Within r²SCAN, tetragonal NbYO4 [I4_1/a] (+2.4% biaxial strain in the (001) plane) is found to have a min. optical phonon freq. at Γ (imag. as negative) of 121.2 1/cm, an average ε∞ of 4.376, a static refractive index n(0) averaged over directions of 2.092 and a birefringence (ne − no) of -0.080.
Within r²SCAN, Cu3Pt [R-3m] is found to have a mean density of states in a window of roughly ±0.2 eV centred on EF of 0.327 states/eV per atom and an average Fermi velocity of 8.932 10⁵ m/s.
Li on Zn's site in CdZn4S5 [P3m1] (site 1b at 1/3 2/3 0.1, in the growth that favours it most) was studied in r2SCAN with HSE06 band edges (remark: further charges may be stable), where its defect formation energy of the +1 charge state for EF at the valence band edge equals 1.27 eV, its defect formation energy of the 0 charge state for EF at the valence band edge equals 0.89 eV and its defect formation energy of the -1 charge state for EF at the valence band edge equals 1.06 eV.
TcTaSi [Ima2] was studied in r²SCAN, where its calculated band gap equals 0.0 eV.
Within r²SCAN, W2HoKO8 [C2/c] is found to have an EFG Vzz (K) of 0.80 ×10²¹ V/m², a η of the EFG at K of 0.03, a K quadrupolar coupling constant CQ (absolute value) of 1.16 MHz, a frequency of the uppermost K NQR line of 0.582 MHz, an EFG Vzz (W) of 30.2 ×10²¹ V/m² and a η of the EFG at W of 0.81.
Within HSE06+SOC, ScAgTe2 [P-3m1] is found to have a thermoelectric power of the undoped crystal at 300 K of 398 uV/K, a thermoelectric power of the undoped crystal at 600 K of 172 uV/K and a thermoelectric power of the undoped crystal at 900 K of 98 uV/K.
Nb3Ge(100) [Pm-3n] on a TeO2(100) [P4_12_12] substrate was studied in r2SCAN+rVV10 with HSE06 band edges (remark: this method failed a lab check: a barrier's change between two metals on one substrate), where its ΦBn equals 1.11 eV and its ΦBp equals 3.02 eV.
AlGaAg2O4 [I-4] was studied in r²SCAN, where its stiffness matrix element C11 equals 157 GPa, its stiffness matrix element C12 equals 121 GPa, its stiffness matrix element C13 equals 107 GPa, its stiffness matrix element C33 equals 126 GPa, its stiffness matrix element C44 equals 16.7 GPa and its stiffness matrix element C66 equals 39.7 GPa.